DFT results

Q: What does r²SCAN+U give for a statistically disordered mixed crystal of V1.25Fe0.75O3 (R-3c)?
A: The mean atomic volume is 10 Å^3/atom.

Q: What does MACE-MPA-0 (machine-learned potential) give for orthorhombic Ta3Nb3Mo2WMn3 (Imm2)?
A: The mean atomic volume is 16 Å^3/atom.

Task: estimate the r²SCAN result for trigonal CsRb2Cl3 (P-3m1).
Answer: mean atomic volume 38 Å^3/atom

Task: estimate the r²SCAN result for orthorhombic La8In2Sn (Immm).
Answer: mean atomic volume 34 Å^3/atom